Within HSE06, the complex formed by a Ca-for-Ga substitution and an interstitial H atom in monoclinic Ga2O3 is found to have a binding energy E_b for Ca_Ga^× + H_i^• ⇌ (Ca_Ga–H_i)^• (positive means attraction) of 0.52 eV and a binding energy E_b for Ca_Ga′ + H_i^• ⇌ (Ca_Ga–H_i)^× (positive means attraction) of 0.81 eV.